{"formula": "Au5AgPd2Hf4", "sg": "I4mm, No. 107", "case": "I4mm-ordered, unlike-pair fraction 10%", "xc": "MACE-MPA-0 (machine-learned potential)", "relative energy taking the I4mm atomic ordering with 40% unlike-species pairs as zero [meV/atom]": 7.253}